Simulation summary

hexagonal ZnSrOSe (P6_3mc, hexagonal) by r2SCAN -> nearest neighbours (Zn–O) 1.89 Å, nearest neighbours (Sr–O) 2.42 Å, nearest neighbours (Zn–Se) 2.50 Å
rhombohedral PtW3Hf2 (R-3m, rhombohedral) by PBEsol -> lowest optical phonon at the zone centre (negative if imaginary) 81.93 cm⁻¹
orthorhombic Al2Zn3Zr3 (Cmcm, orthorhombic) by r2SCAN -> states at the Fermi level per eV per atom of its element (Zr 4d) 1.25, states at the Fermi level per eV per atom of its element (Zn 3d) 0.026, states at the Fermi level per eV per atom of its element (Al 3p) 0.26
Hg-1212 (Hg1212), (103) facet, terminated by O over O and Ba by r2SCAN -> outer atoms move out from slab middle (O) -0.60 Å